Computed values

* Pb2EuAtF5 (P4/nmm): DFT-r2SCAN average volume of lead atoms by Bader partitioning 22.8 Å³, average volume of europium atoms by Bader partitioning 18.5 Å³, average volume of astatine atoms by Bader partitioning 47.8 Å³, average volume of fluorine atoms by Bader partitioning 13.2 Å³
* Ga3Al5Sb8 (R3m): DFT-r2SCAN me* 0.07 m_e